Q: What does DFT-PBE give for InGaSe<sub>3</sub> [R3c]?
A: The unit cell volume (hexagonal axes, Z = 6) is 735.5 Å³.

Task: estimate the DFT-r2SCAN result for layered LiNbO<sub>2</sub>.
Answer: unit cell volume (Z = 2) 76.02 Å³

Task: estimate the DFT-r2SCAN result for PbSiS2Se2 [C2].
Answer: volume of the unit cell 342.9 Å³ and number of formula units Z 2

Task: estimate the EAM (force field) result for TaW [P2/m].
Answer: unit cell volume 134.6 Å³, number of atoms in the cell 8 and volume per atom 16.82 Å³